{"compound": "orthorhombic In5GaAs4Sb2", "space_group": "Pmm2", "method": "DFT (PBEsol)", "unit cell volume (12 atoms) [Å³]": 351.5}
{"compound": "SrOs2Ge2", "space_group": "I4/mmm", "method": "r2SCAN meta-GGA", "unit cell volume (Z = 2) [Å³]": 191.3}
{"compound": "trigonal PtSn3S8", "space_group": "P-3m1", "method": "HSE06+D3", "unit cell volume (12 atoms) [Å³]": 247.3, "volume per atom [Å³]": 20.61}
{"compound": "tetragonal Sc2CN", "space_group": "P4/mmm", "method": "DFT-LDA", "unit cell volume (4 atoms) [Å³]": 46.03}
{"compound": "trigonal Ga3PAs2", "space_group": "P3m1", "method": "DFT (PBE)", "unit cell volume [Å³]": 137.3, "number of formula units Z": 1}
{"compound": "trigonal ordered AlTe0.5Se0.25S0.25", "space_group": "P3m1", "method": "SevenNet-l3i5+D3(BJ) (machine-learned potential)", "unit cell volume (8 atoms) [Å³]": 222.1}
{"compound": "trigonal TaWMoP3", "space_group": "P3m1", "method": "DFT (PBE)", "unit cell volume (6 atoms) [Å³]": 90.26}
{"compound": "orthorhombic Mo2AsP", "space_group": "Imm2", "method": "r2SCAN meta-GGA", "unit cell volume [Å³]": 122.6, "number of formula units Z": 2}